formula & symmetry & case & method & result & experiment \\
\hline
CsCeMnO3 & Cmcm & - & r2SCAN+U & calculated electronic band gap 1.1 eV & - \\
Ag1 Cr1 Zr2 & P4/mmm, No. 123 & - & rSCAN & calculated electronic band gap 0.0 eV & - \\
Au3 N1 V2 & P3̄m1, No. 164 & - & r²SCAN & maximum local moment m_max 0.87 μB; μ0M 0.00 T; magnitude of the spin polarisation of the Fermi-level density of states 0.00 %; energy advantage of parallel spin alignment over the best alternative arrangement -21 meV per magnetic atom & - \\
Ca1 Ga4 Zn1 & Cmcm, No. 63 & - & r²SCAN & abs. cross section per particle volume (small sphere in water, 400–700 nm) 9.5 μm²/μm³; abs. cross section per particle volume (small sphere in water, 700–1350 nm) 2.6 μm²/μm³ & - \\
Re1 Rh2 & Cmcm, No. 63 & - & r²SCAN & lowest optical-branch frequency at the BZ center (negative for an imaginary mode) 101.1 cm-1 & - \\
Br6 Cu1 K1 Se1 & C2, No. 5 & - & HSE06 & calculated electronic band gap 1.9 eV & - \\
Al3 Ho1 & R3̄m, No. 166 & - & r²SCAN & G 59.3 GPa; Young's modulus E 143 GPa; Poisson's ratio ν 0.20; ρ_calc 5.38 g/cm^3; bulk modulus B 79.0 GPa; universal anisotropy 0.33 & Al3 Ho1 (hexagonal): density = 5.372 g/cm³ (X-ray density) \\
Ga5 Rh1 & I4/mcm, No. 140 & - & r²SCAN & average Bader volume of Rh 18.4 Å^3; average Bader volume of Ga 16.3 Å^3 & - \\
Cs3 F9 K1 Mg2 & P3̄m1, No. 164 & - & r²SCAN & μ0M 0.046 T; spin polarization at the Fermi level -100 % & - \\
NbV3W & C2/m & - & r²SCAN & 4d-projected electron count per Nb site in the occupied bands 4.4; occupied Nb 4d band center relative to the Fermi level -1.93 eV; 3d-projected electron count per V site in the occupied bands 3.9; occupied V 3d band center relative to the Fermi level -1.44 eV; 5d-projected electron count per W site in the occupied bands 5.1; occupied W 5d band center relative to the Fermi level -2.19 eV & - \\
Al3 Ge1 W2 & P1, No. 1 & - & r²SCAN & 5d-projected electron count per W site in the occupied bands 5.3; occupied W 5d band center relative to the Fermi level -2.44 eV; 3p-projected electron count per Al site in the occupied bands 2.1; occupied Al 3p band center relative to the Fermi level -4.02 eV; 4s-projected electron count per Ge site in the occupied bands 1.2; occupied Ge 4s band center relative to the Fermi level -9.08 eV & - \\
Dy(IO3)3 & P21/c & F on O's site, site 4e at 0.37 0.66 0.05, in equilibrium with the phases into which the crystal would decompose & r2SCAN with HSE06 band edges & defect formation energy ΔHD,q (q = +1, EF = EV) -0.67 eV; defect formation energy ΔHD,q (q = -1, EF = EV) 4.62 eV & - \\
Ba4 N4 Ti1 & P1̄, No. 2 & - & r²SCAN & me* 0.91 m0 & - \\
Ag1 Ba2 O8 P2 & C2/m, No. 12 & - & r2SCAN shifted to the HSE06 gap & calculated absorption onset relative to the band gap 0.08 eV; direct absorption onset at α = 10 μm⁻¹ 2.29 eV; direct absorption coefficient at 589 nm 0.00 per μm; ideal solar cell efficiency η (thickness L = 0.5 μm, direct absorption) 8.6 % & - \\
BaTeSe & Cc & - & r2SCAN+rVV10 shifted to the HSE06 gap & static refractive index n(0) 2.91; electronic part of the relative permittivity (εel) 8.45; real refractive index (589 nm) 2.65; Δn (long-wavelength limit) 1.404; birefringence at a wavelength of 589 nm 1.411; direct absorption onset at α = 1 μm⁻¹ 1.31 eV & - \\
B2 C2 Mg1 & Cmce, No. 64 & lithium replacing magnesium (LiMg), at (0, 0.22, 0.49), Wyckoff 8f, defect E_form minimized over allowed chemical potentials & r2SCAN with HSE06 band edges & formation energy ΔEf with the Fermi level at the center of the bandgap 0.51 eV & - \\